| Formula | Symmetry | Functional | Formation energy [eV/atom] |
|---|---|---|---|
| triclinic Bi8F6Si | #1 | HSEsol | -1.5 |
| trigonal MoN2Zr | #156 | PBEsol | -1.1 |